Simulation summary

Formula & Symmetry & Functional & Computed E$_{g}$ [eV] \\
\hline
monoclinic C$_{10}$H$_{8}$N$_{2}$O$_{2}$ & C2/c & HSE06 & 3.69 \\
Hf2Cu2GeSiAs2 & P-4m2 & HISS & 0.00 \\